Simulation summary

Compound & Space group & Method & Remark & Mixing enthalpy with respect to Cmmm Nb$_5$Bi and Cmmm Ta$_5$Bi [meV per atom] \\
\hline
BiNb$_2$Ta$_3$ & Cmmm, No. 65 & LDA & doubtful: it includes the strain energy of another functional's geometry & 10.69 \\